First-principles data

At the r2SCAN meta-GGA level, PuOBr [P4/nmm] shows a K/G of 1.29, a longitudinal speed of sound of 2.62 km/s, a sound velocity v_T (shear mode) of 1.62 km/s, an average speed of sound of 1.79 km/s, a characteristic Debye temperature Θ of 190 K and a glass limit of κ_lat of 0.42 W/(m·K). At the r2SCAN meta-GGA level, Mg4RhIrSi2 [P-6m2] (remark: metallic, and in good metals electrons carry most of the heat) shows a K/G of 1.52, a longitudinal speed of sound of 6.03 km/s, a sound velocity v_T (shear mode) of 3.57 km/s, an average speed of sound of 3.96 km/s, a characteristic Debye temperature Θ of 461 K and a glass limit of κ_lat of 1.1 W/(m·K). At the r2SCAN meta-GGA level, Ba3 La1 O9 Ta2 [No. 164] (remark: metallic, and in good metals electrons carry most of the heat) shows a K/G of 2.23, a longitudinal speed of sound of 5.37 km/s, a sound velocity v_T (shear mode) of 2.85 km/s, an average speed of sound of 3.18 km/s, a characteristic Debye temperature Θ of 380 K and a glass limit of κ_lat of 0.99 W/(m·K). At the r2SCAN+rVV10 level, Cr1 Mo1 Te4 [No. 1] (remark: metallic, and in good metals electrons carry most of the heat) shows a K/G of 1.92, a longitudinal speed of sound of 2.81 km/s, a sound velocity v_T (shear mode) of 1.56 km/s, an average speed of sound of 1.74 km/s, a characteristic Debye temperature Θ of 174 K and a glass limit of κ_lat of 0.38 W/(m·K). According to r2SCAN meta-GGA, Ag3 La4 Pd1 [No. 25] (remark: metallic, and in good metals electrons carry most of the heat) has a K/G of 6.01, a longitudinal speed of sound of 3.02 km/s, a sound velocity v_T (shear mode) of 1.11 km/s, an average speed of sound of 1.27 km/s, a characteristic Debye temperature Θ of 124 K and a glass limit of κ_lat of 0.32 W/(m·K). At the r2SCAN meta-GGA level, β-Cu2V2O7 [C2/c] shows a K/G of 2.64, a longitudinal speed of sound of 5.58 km/s, a sound velocity v_T (shear mode) of 2.80 km/s, an average speed of sound of 3.14 km/s, a characteristic Debye temperature Θ of 394 K and a glass limit of κ_lat of 1.1 W/(m·K). According to r2SCAN meta-GGA, P1 Sc4 Se1 Te2 [No. 10] (remark: metallic, and in good metals electrons carry most of the heat) has a K/G of 1.56, a longitudinal speed of sound of 5.37 km/s, a sound velocity v_T (shear mode) of 3.16 km/s, an average speed of sound of 3.50 km/s, a characteristic Debye temperature Θ of 370 K and a glass limit of κ_lat of 0.82 W/(m·K). At the r2SCAN meta-GGA level, Au1 Ni1 Rh1 Zn3 Zr3 [No. 174] (remark: metallic, and in good metals electrons carry most of the heat) shows a K/G of 2.78, a longitudinal speed of sound of 4.82 km/s, a sound velocity v_T (shear mode) of 2.38 km/s, an average speed of sound of 2.67 km/s, a characteristic Debye temperature Θ of 310 K and a glass limit of κ_lat of 0.81 W/(m·K). According to r2SCAN meta-GGA, Ag1 In1 La1 Mg1 [No. 216] (remark: metallic, and in good metals electrons carry most of the heat) has a K/G of 2.80, a longitudinal speed of sound of 3.62 km/s, a sound velocity v_T (shear mode) of 1.78 km/s, an average speed of sound of 2.00 km/s, a characteristic Debye temperature Θ of 204 K and a glass limit of κ_lat of 0.47 W/(m·K). At the r2SCAN+rVV10 level, pentahydrite (MgSO4·5H2O) shows a K/G of 2.15, a longitudinal speed of sound of 5.78 km/s, a sound velocity v_T (shear mode) of 3.10 km/s, an average speed of sound of 3.46 km/s, a characteristic Debye temperature Θ of 508 K and a glass limit of κ_lat of 1.6 W/(m·K). At the r2SCAN+rVV10 level, PuBr3-type NpBr3 shows a K/G of 1.69, a longitudinal speed of sound of 2.64 km/s, a sound velocity v_T (shear mode) of 1.52 km/s, an average speed of sound of 1.69 km/s, a characteristic Debye temperature Θ of 162 K and a glass limit of κ_lat of 0.33 W/(m·K). According to r2SCAN meta-GGA, Ag1 Ca2 Ir1 N1 [No. 123] (remark: metallic, and in good metals electrons carry most of the heat) has a K/G of 1.87, a longitudinal speed of sound of 4.69 km/s, a sound velocity v_T (shear mode) of 2.62 km/s, an average speed of sound of 2.92 km/s, a characteristic Debye temperature Θ of 324 K and a glass limit of κ_lat of 0.77 W/(m·K). At the r2SCAN meta-GGA level, Cd2 Nd1 Pd1 [No. 63] (remark: metallic, and in good metals electrons carry most of the heat) shows a K/G of 2.62, a longitudinal speed of sound of 3.71 km/s, a sound velocity v_T (shear mode) of 1.86 km/s, an average speed of sound of 2.09 km/s, a characteristic Debye temperature Θ of 220 K and a glass limit of κ_lat of 0.52 W/(m·K). According to r2SCAN meta-GGA, Ba1 Nb1 O6 Te1 [No. 163] (remark: metallic, and in good metals electrons carry most of the heat) has a K/G of 2.80, a longitudinal speed of sound of 4.93 km/s, a sound velocity v_T (shear mode) of 2.42 km/s, an average speed of sound of 2.72 km/s, a characteristic Debye temperature Θ of 321 K and a glass limit of κ_lat of 0.85 W/(m·K). At the r2SCAN meta-GGA level, Nb12SnSb3 [Pmmm] (remark: metallic, and in good metals electrons carry most of the heat) shows a K/G of 2.35, a longitudinal speed of sound of 5.58 km/s, a sound velocity v_T (shear mode) of 2.91 km/s, an average speed of sound of 3.26 km/s, a characteristic Debye temperature Θ of 367 K and a glass limit of κ_lat of 0.91 W/(m·K). At the r2SCAN+rVV10 level, Ba1 Bi1 Pt1 [No. 187] (remark: metallic, and in good metals electrons carry most of the heat) shows a K/G of 2.88, a longitudinal speed of sound of 2.94 km/s, a sound velocity v_T (shear mode) of 1.43 km/s, an average speed of sound of 1.61 km/s, a characteristic Debye temperature Θ of 153 K and a glass limit of κ_lat of 0.33 W/(m·K). According to r2SCAN meta-GGA, Ca1 Cu1 N1 [No. 131] has a K/G of 1.93, a longitudinal speed of sound of 6.37 km/s, a sound velocity v_T (shear mode) of 3.52 km/s, an average speed of sound of 3.93 km/s, a characteristic Debye temperature Θ of 472 K and a glass limit of κ_lat of 1.2 W/(m·K). At the r2SCAN meta-GGA level, Au1 Ge1 Te1 [No. 29] (remark: metallic, and in good metals electrons carry most of the heat) shows a K/G of 3.04, a longitudinal speed of sound of 3.43 km/s, a sound velocity v_T (shear mode) of 1.64 km/s, an average speed of sound of 1.84 km/s, a characteristic Debye temperature Θ of 192 K and a glass limit of κ_lat of 0.45 W/(m·K). At the r2SCAN+U level, O4 V1 W1 [No. 2] shows a K/G of 2.36, a longitudinal speed of sound of 6.73 km/s, a sound velocity v_T (shear mode) of 3.51 km/s, an average speed of sound of 3.92 km/s, a characteristic Debye temperature Θ of 527 K and a glass limit of κ_lat of 1.6 W/(m·K). At the r2SCAN meta-GGA level, Co3 Cu1 S8 [No. 148] (remark: metallic, and in good metals electrons carry most of the heat) shows a K/G of 2.05, a longitudinal speed of sound of 6.15 km/s, a sound velocity v_T (shear mode) of 3.34 km/s, an average speed of sound of 3.73 km/s, a characteristic Debye temperature Θ of 455 K and a glass limit of κ_lat of 1.2 W/(m·K). According to r2SCAN+rVV10, Cl1 O3 Sb1 Te1 [No. 62] has a K/G of 2.57, a longitudinal speed of sound of 3.25 km/s, a sound velocity v_T (shear mode) of 1.65 km/s, an average speed of sound of 1.84 km/s, a characteristic Debye temperature Θ of 209 K and a glass limit of κ_lat of 0.53 W/(m·K). According to r2SCAN+rVV10, I6 Pb1 Th1 [No. 163] has a K/G of 2.14, a longitudinal speed of sound of 2.30 km/s, a sound velocity v_T (shear mode) of 1.23 km/s, an average speed of sound of 1.37 km/s, a characteristic Debye temperature Θ of 116 K and a glass limit of κ_lat of 0.21 W/(m·K). According to r2SCAN meta-GGA, NbAsO4 [Pna21] has a K/G of 1.55, a longitudinal speed of sound of 5.06 km/s, a sound velocity v_T (shear mode) of 2.98 km/s, an average speed of sound of 3.30 km/s, a characteristic Debye temperature Θ of 414 K and a glass limit of κ_lat of 1.1 W/(m·K).